First-principles data

LDA run on monoclinic W3GeSi5 (Cm, no. 8) finished: cell volume = 242.9 Å³, number of formula units Z = 2, volume per atom = 13.49 Å³
SOGGA run on orthorhombic NbVRh2Pt2Zn2 (C222, no. 21) finished: cell volume = 223.8 Å³, number of formula units Z = 2, volume per atom = 13.99 Å³
PBEsol run on monoclinic AlGaO3 (C2/c, no. 15) finished: cell volume = 393.9 Å³, number of atoms in the cell = 40
MACE-MPA-0 (machine-learned potential) run on trigonal Co2NI (P3m1, no. 156) finished: cell volume = 64.78 Å³, number of atoms in the cell = 4